Computed values

Within r2SCAN+rVV10, rhombohedral CaTl₃K₃I₈ (R-3m, no. 166) is found to have an I 5p-band center vs. VBM (occupied states) of -1.33 eV.
Within DFT-r2SCAN, tetragonal ZnPdY₆ (I4/mmm, no. 139) is found to have a shear modulus G of 27.2 GPa, a tensile modulus of 69.4 GPa, a Poisson's coefficient ν of 0.27, a crystal density of 5.22 g/cm³, a K of 51.1 GPa and a Ranganathan–Ostoja-Starzewski anisotropy index of 0.46.
hexagonal In₆Sr₂BaO₁₂ (P-6, no. 174) (for T = 300 K) was studied in DFT-r2SCAN, where its cubic anharmonicity of the forces at classical thermal amplitudes as a percentage of the harmonic term equals 17, its percentage of the inverse lifetime of heat-carrying phonons due to four-phonon collisions equals 7 and its coherence contribution to lattice thermal conductivity in percent equals 10.
monoclinic InGeS₃ (C2/m, no. 12) was studied in r2SCAN+D3(BJ), where its shortest S–X distance (X in the first shell) equals 2.223 Å and its maximum first-shell S–neighbour separation r_max equals 2.267 Å.